Computed values

| Crystal | Functional | Remark | Result | experiment |
|---|---|---|---|---|
| Si3N4 (10-10) [P6_3/m]/ZnSnP2 (110) [I-42d] interface | r²SCAN+rVV10 with HSE06 band edges | - | valence band offset Ev(film) − Ev(substrate) -1.62 eV; conduction band offset Ec(film) − Ec(substrate) 2.45 eV | - |
| SnS2 (0001) [P-3m1]/SrZn2P2 (0001) [P-3m1] interface | r²SCAN+rVV10 with HSE06 band edges | - | valence band offset Ev(film) − Ev(substrate) -1.92 eV; conduction band offset Ec(film) − Ec(substrate) -1.08 eV | - |
| P63/mmc BN(0001) on P63/mmc WSe2(0001) | r²SCAN+rVV10 with HSE06 band edges | - | valence band offset Ev(film) − Ev(substrate) -1.66 eV; conduction band offset Ec(film) − Ec(substrate) 2.44 eV | - |
| Sb2Se3 (101) [Pnma]/Bi2O2Se (103) [I4/mmm] interface | r²SCAN+rVV10 with HSE06 band edges | - | valence band offset Ev(film) − Ev(substrate) 0.21 eV | - |
| ZnS (110) [F-43m]/AgTcO4 (001) [I4_1/a] interface, coincidence cell 2 | r²SCAN+rVV10 with HSE06 band edges | - | valence band offset Ev(film) − Ev(substrate) 1.10 eV; conduction band offset Ec(film) − Ec(substrate) 1.99 eV | - |
| KTaO3 (110) [Pm-3m]/CuInS2 (110) [I-42d] interface | r²SCAN+rVV10 with HSE06 band edges | - | valence band offset Ev(film) − Ev(substrate) -2.69 eV; conduction band offset Ec(film) − Ec(substrate) -0.453 eV | - |
| MgO2H2 (0001) [P-3m1]/Cu2O (111) [Pn-3m] interface | r²SCAN+rVV10 with HSE06 band edges | - | valence band offset Ev(film) − Ev(substrate) -2.91 eV; conduction band offset Ec(film) − Ec(substrate) 1.68 eV | - |
| GeSe (100) [Pnma]/MgB4 (100) [Pnma] interface | r²SCAN+rVV10 with HSE06 band edges | - | valence band offset Ev(film) − Ev(substrate) -1.35 eV; conduction band offset Ec(film) − Ec(substrate) -0.693 eV | - |
| ZnSiAs2 (110) [I-42d]/Ga2AsP (112) [P-4m2] [zincblende (110)] interface, coincidence cell 2 | HSE06 | not checked against measurements | valence band offset Ev(film) − Ev(substrate) 0.07 eV; conduction band offset Ec(film) − Ec(substrate) 0.00 eV | - |
| NaCl (110) [Fm-3m]/LaGaO3 (100) [Pnma] interface | r²SCAN+rVV10 with HSE06 band edges | - | valence band offset Ev(film) − Ev(substrate) -0.396 eV; conduction band offset Ec(film) − Ec(substrate) 0.786 eV | - |
| Zr3GeO8 (001) [I-42m]/HfZrO4 (001) [P2_1] [ferroelectric hafnia (100)] interface | r²SCAN+rVV10 with HSE06 band edges | - | valence band offset Ev(film) − Ev(substrate) -0.22 eV; conduction band offset Ec(film) − Ec(substrate) -0.23 eV | - |
| LaSeF (10-10) [P6_3/mmc]/AcOCl (001) [P4/nmm] interface | r²SCAN+rVV10 with HSE06 band edges | - | valence band offset Ev(film) − Ev(substrate) 2.24 eV; conduction band offset Ec(film) − Ec(substrate) -1.00 eV | - |
| Li3N (10-10) [P6/mmm]/RbLuS2 (10-14) [R-3m] interface | r²SCAN+rVV10 with HSE06 band edges | - | valence band offset Ev(film) − Ev(substrate) 0.92 eV; conduction band offset Ec(film) − Ec(substrate) -0.31 eV | - |
| Si (110) [Fd-3m]/Al2O3 (100) [C2/m] interface | r²SCAN+rVV10 with HSE06 band edges | - | valence band offset Ev(film) − Ev(substrate) 3.55 eV; conduction band offset Ec(film) − Ec(substrate) -1.97 eV | the interface of Si with Al2O3: valence band offset = 3.03 eV (Si's edge is the higher, film, on H-terminated p-Si(100), XPS), conduction band offset = 2.1 eV (Al2O3's edge is the higher, (100) face, as-deposited 5 nm film, extrapolated to zero field, internal photoemission) |
| F-43m GaSb(110) on F-43m YNiSb(110) | r²SCAN+rVV10 with HSE06 band edges | - | valence band offset Ev(film) − Ev(substrate) -0.233 eV; conduction band offset Ec(film) − Ec(substrate) -0.0192 eV | - |
| PrOCl (001) [P4/nmm]/CaSe (100) [Fm-3m] interface, coincidence cell 2 | r²SCAN+rVV10 with HSE06 band edges | 4f levels left out | valence band offset Ev(film) − Ev(substrate) -3.02 eV; conduction band offset Ec(film) − Ec(substrate) 0.0240 eV | - |
| Pna21 MgGeN2(010) on Pcca BiGaO3(001) | r²SCAN+rVV10 with HSE06 band edges | - | valence band offset Ev(film) − Ev(substrate) 0.00 eV; conduction band offset Ec(film) − Ec(substrate) 1.23 eV | - |
| CuAlS2 (110) [I-42d]/BeSe (110) [F-43m] interface | r²SCAN+rVV10 with HSE06 band edges | - | valence band offset Ev(film) − Ev(substrate) 0.08 eV | - |
| CuInTe2 (110) [I-42d]/InAs (110) [F-43m] interface | r²SCAN+rVV10 | - | valence band offset Ev(film) − Ev(substrate) 0.46 eV | - |
| Pna21 MgSiN2(120) on Pmc21 ScAlN2(100) [wurtzite (11-20)], fit 2 | r²SCAN+rVV10 with HSE06 band edges | - | valence band offset Ev(film) − Ev(substrate) 0.778 eV; conduction band offset Ec(film) − Ec(substrate) 2.16 eV | - |
| AlF3 (10-14) [R-3c]/Li3NbO4 (110) [I-43m] interface | r²SCAN+rVV10 with HSE06 band edges | - | valence band offset Ev(film) − Ev(substrate) -3.58 eV; conduction band offset Ec(film) − Ec(substrate) 1.68 eV | - |
| BP (100) [F-43m]/CdSe (10-10) [P6_3mc] interface | r²SCAN+rVV10 with HSE06 band edges | - | valence band offset Ev(film) − Ev(substrate) 0.865 eV; conduction band offset Ec(film) − Ec(substrate) 1.36 eV | - |
| MgCl2 (0001) [P-3m1]/InSe (0001) [R3m] interface | r²SCAN+rVV10 with HSE06 band edges | - | valence band offset Ev(film) − Ev(substrate) -3.27 eV; conduction band offset Ec(film) − Ec(substrate) 2.61 eV | - |
| SiC (110) [F-43m]/PbTiO3 (100) [P4mm] interface | r²SCAN+rVV10 with HSE06 band edges | - | valence band offset Ev(film) − Ev(substrate) 1.32 eV; conduction band offset Ec(film) − Ec(substrate) 0.69 eV | - |